Simulation summary

crystal & space group & method & remark & result \\
\hline
Ni2PtB & No. 63 & DFT (r2SCAN) & - & convex hull distance ΔE_hull 13 meV atom⁻¹; atomization energy per atom 5.54 eV/atom; density of states at the Fermi energy 0.48 per eV per atom; bare Sommerfeld coefficient 4.52 mJ/(mol K²); density 12.86 g/cm^3; E_form (SOC) -0.234 eV/atom \\
ZrTi4Fe5 & No. 123 & DFT (r2SCAN) & - & convex hull distance ΔE_hull 59 meV atom⁻¹; atomization energy per atom 4.93 eV/atom; density of states at the Fermi energy 0.67 per eV per atom; bare Sommerfeld coefficient 15.8 mJ/(mol K²); density 6.59 g/cm^3 \\
La5Mg4Cu & No. 123 & DFT (r2SCAN) & - & convex hull distance ΔE_hull 20 meV atom⁻¹; atomization energy per atom 3.15 eV/atom; density of states at the Fermi energy 0.92 per eV per atom; bare Sommerfeld coefficient 21.6 mJ/(mol K²); density 4.74 g/cm^3 \\
NdNi2Bi2 & No. 129 & DFT (r2SCAN) & 4f levels left out & convex hull distance ΔE_hull 127 meV atom⁻¹; density of states at the Fermi energy 0.43 per eV per atom; bare Sommerfeld coefficient 5.05 mJ/(mol K²); density 10.45 g/cm^3; E_form (SOC) -0.313 eV/atom \\
Ba3Ce2UN6 & No. 12 & DFT (r2SCAN) & - & convex hull distance ΔE_hull 0.0 meV atom⁻¹; atomization energy per atom 5.35 eV/atom; density of states at the Fermi energy 0.39 per eV per atom; bare Sommerfeld coefficient 11.2 mJ/(mol K²); density 7.70 g/cm^3; E_form (SOC) -1.344 eV/atom \\
Sr2Pt4Sn3Ge & No. 115 & DFT (r2SCAN) & - & convex hull distance ΔE_hull 38 meV atom⁻¹; atomization energy per atom 4.82 eV/atom; density of states at the Fermi energy 0.43 per eV per atom; bare Sommerfeld coefficient 10.1 mJ/(mol K²); density 10.25 g/cm^3; E_form (SOC) -0.794 eV/atom \\
La3Se2S & No. 164 & r²SCAN+rVV10 & - & convex hull distance ΔE_hull 3 meV atom⁻¹; atomization energy per atom 5.86 eV/atom; density of states at the Fermi energy 0.60 per eV per atom; bare Sommerfeld coefficient 8.52 mJ/(mol K²); density 6.19 g/cm^3 \\
MoMnRhSi & F-43m & DFT (r2SCAN) & - & convex hull distance ΔE_hull 102 meV atom⁻¹; atomization energy per atom 5.20 eV/atom; density of states at the Fermi energy 0.31 per eV per atom; bare Sommerfeld coefficient 2.96 mJ/(mol K²); density 8.75 g/cm^3 \\
La3Al2Sn3 & No. 63 & DFT (r2SCAN) & - & convex hull distance ΔE_hull 43 meV atom⁻¹; atomization energy per atom 4.30 eV/atom; density of states at the Fermi energy 0.47 per eV per atom; bare Sommerfeld coefficient 8.96 mJ/(mol K²); density 6.21 g/cm^3; E_form (SOC) -0.704 eV/atom \\
Rh4BeSi2 & No. 123 & DFT (r2SCAN) & - & convex hull distance ΔE_hull 0.0 meV atom⁻¹; atomization energy per atom 5.86 eV/atom; density of states at the Fermi energy 0.28 per eV per atom; bare Sommerfeld coefficient 4.69 mJ/(mol K²); density 8.88 g/cm^3 \\
Mg5IrPt4 & No. 123 & DFT (r2SCAN) & - & convex hull distance ΔE_hull 26 meV atom⁻¹; atomization energy per atom 4.62 eV/atom; density of states at the Fermi energy 0.30 per eV per atom; bare Sommerfeld coefficient 7.1 mJ/(mol K²); density 11.91 g/cm^3; E_form (SOC) -0.745 eV/atom \\
Hf3Al2N & P4132 & DFT (r2SCAN) & - & convex hull distance ΔE_hull 59 meV atom⁻¹; atomization energy per atom 6.09 eV/atom; density of states at the Fermi energy 0.57 per eV per atom; bare Sommerfeld coefficient 8.10 mJ/(mol K²); density 10.35 g/cm^3; E_form (SOC) -0.910 eV/atom \\
Ni5Pd5Pt2 & No. 12 & DFT (r2SCAN) & - & convex hull distance ΔE_hull 43 meV atom⁻¹; atomization energy per atom 4.61 eV/atom; density of states at the Fermi energy 1.03 per eV per atom; bare Sommerfeld coefficient 29.3 mJ/(mol K²); density 12.58 g/cm^3; E_form (SOC) -0.015 eV/atom \\
K2Cu2MgSe4 & No. 12 & DFT (r2SCAN) & - & convex hull distance ΔE_hull 64 meV atom⁻¹; atomization energy per atom 3.25 eV/atom; density of states at the Fermi energy 0.65 per eV per atom; bare Sommerfeld coefficient 13.77 mJ/(mol K²); density 4.26 g/cm^3 \\
Sr2Ca2Au3 & No. 166 & DFT (r2SCAN) & - & convex hull distance ΔE_hull 81 meV atom⁻¹; atomization energy per atom 3.26 eV/atom; density of states at the Fermi energy 0.79 per eV per atom; bare Sommerfeld coefficient 13.02 mJ/(mol K²); density 6.91 g/cm^3; E_form (SOC) -0.701 eV/atom \\
Li4Y3MnSe8 & No. 166 & DFT (r2SCAN) & - & convex hull distance ΔE_hull 36 meV atom⁻¹; atomization energy per atom 4.32 eV/atom; density of states at the Fermi energy 0.16 per eV per atom; bare Sommerfeld coefficient 6.1 mJ/(mol K²); density 4.59 g/cm^3 \\